We ran r2SCAN, on the structure from r2SCAN+rVV10 on alpha-Li3BN2 and found that its high-frequency dielectric constant calculated with r2SCAN is 3.65.
We ran r2SCAN, on the structure from HSE06 on GaSiP (Imm2) and found that its high-frequency dielectric constant calculated with r2SCAN is 10.73.
When ZnTc13Si21P (P-1, no. 2) is calculated with r2SCAN, on the structure from r2SCAN, the high-frequency dielectric constant calculated with r2SCAN is 21.56.
We ran r2SCAN, on the structure from HSE06 on ordered Mg0.5Zn0.5As2 (F222, no. 22) and found that its high-frequency dielectric constant calculated with r2SCAN is 11.10.